{"formula": "amorphous Ta₄₉Ti₃₄B₁₇ alloy", "xc": "r2SCAN", "remark": "a learned potential made the glass", "vibrational entropy at 300 K [k_B per atom]": 3.78, "zero-point energy (ZPE) [meV/atom]": 40.2}